barium metaniobate (space group Pbam), N replacing O (N$_{\mathrm{O}}$), Wyck. 4h, x/a = 0.11, y/b = 0.8, z/c = 0.5 by r²SCAN with HSE06 band edges => unpaired electrons (charge +2) 1, unpaired electrons (charge +1) 0.00, unpaired electrons (charge -1) 0.00
half-Heusler ScNiBi (space group F$\bar{4}$3m), N replacing Bi (N$_{\mathrm{Bi}}$) by r²SCAN with HSE06 band edges (remark: further charges may be stable) => unpaired electrons (charge -3) 1